Within HSE06, a copper–oxygen divacancy (v_Cu–v_O) in Cu2O (copper oxide) in Pn-3m is found to have an association energy for Fermi energy at mid-gap (positive if bound) of -0.28 eV and an association energy for Fermi energy at the conduction band edge (positive if bound) of -0.28 eV. Within r²SCAN+rVV10 and r²SCAN, BaAgBiTe3 (barium silver bismuth telluride) in P21/m is found to have a frequency of the most intense IR-active phonon of 90 cm^-1, an intensity of the strongest infrared line of 397 km/mol, an IR intensity summed over all modes of 1387 km/mol and a highest polar longitudinal optical phonon frequency of 144 cm^-1. Within r²SCAN, a disordered solid solution of CoxZn1−xPt (x = 0.5) in P4/mmm is found to have an alloy mixing energy E_mix of 29.6 meV atom⁻¹, a symmetric Margules parameter W of 0.237 eV per shared site, a net spin magnetization of 0.61 Bohr magnetons per atom, a density of 15.41 g/cm³ and an excess volume relative to Vegard's law of 0.7 %. NaCa2CsCl6 (sodium calcium cesium chloride) in R3 was studied in BLYP (remark: doubtful), where its hole effective mass m_h* harmonically averaged over directions equals 2.829 m₀. Sn2ZnCdTe4 (tin zinc cadmium telluride) in P3m1 (1 + 1 superlattice) was studied in LDA, where its enthalpy of formation equals -0.16 eV/atom. Within r²SCAN+rVV10, Ag4Ge2Te5 in R-3m is found to have a lightness in the CIE L*a*b* color space of 80, a redness (a*) of -3, a b* value of -3 and a C* of 4. Measurements on Si (Fd-3m) find a refractive index of 3.4179 (at 10000 nm, 300 K). Measurements on Si (phase not stated) find a refractive index of 3.418 (single crystal, at 299792 nm, at 1 THz, float-zone, high resistivity). type-V clathrate Si was studied in r²SCAN shifted to the HSE06 gap, where its n_o(589 nm) equals 3.38 and its refractive index at 589 nm for light polarized along c equals 3.40. Within r²SCAN+rVV10, the (211) facet of chalcopyrite-type SnZnP2 is found to have a γ_surf of 0.99 J m⁻². PbAcO2Cl in I4mm was studied in r²SCAN+rVV10, where its energy above the convex hull equals 53 meV atom⁻¹, its E_coh equals 5.40 eV/atom, its density equals 7.77 g/cm³ and its E_form (SOC) equals -2.558 eV/atom. Fr3Ca2I7 (francium calcium iodide) in I4/mmm was studied in r²SCAN+rVV10, where its enthalpy of formation equals -1.80 eV/atom. Within HSE06, the (001) facet of chalcopyrite SnMgP2 (top layer a half layer of P, then MgSn, from the bulk band edges) is found to have a conduction band minimum below the vacuum level of 3.81 eV. Within r²SCAN+rVV10, Ba2SiAsP in Pmmn is found to have a bulk resistivity times mean free path along the axis where the product is largest of 508 ×10⁻¹⁶ Ω m². Within PET-MAD-S 1.6+D3(BJ) (machine-learned potential), rutile TiO2 in P42/mnm (+1.8% shear strain between [110] and [001]) is found to have an E_strain of 1.242 meV atom⁻¹ and a shear stress of 2.181 GPa. N on O's site in Li2PdO2 in Immm was studied in r²SCAN with HSE06 band edges, where its (+1/0) charge transition level above the VBM equals 0.66 eV, its (+1/0) charge transition level below the CBM equals 2.54 eV, its (0/-1) charge transition level above the VBM equals 2.16 eV and its (0/-1) charge transition level below the CBM equals 1.04 eV. Within r²SCAN with HSE06 band edges, a S self-interstitial (S_i) in Mg4HgS5 (magnesium mercury sulfide) in R3m is found to have a zero-phonon transition energy for electron capture by the q = +2 defect of 1.61 eV, a structural relaxation energy after a defect of charge +2 captures an electron of 1.06 eV, a mean phonon energy ħω for electron capture at q = +2 of 22 meV, a lower-bound estimate of the Huang–Rhys parameter S for electron trapping in charge state +2 of 47.9 and a classical barrier for electron capture by multiphonon emission at a center of charge +2 of 0.07 eV. CdAg2SiS4 in Pc was studied in HSE06, where its V/N equals 22.6 Å³ per atom.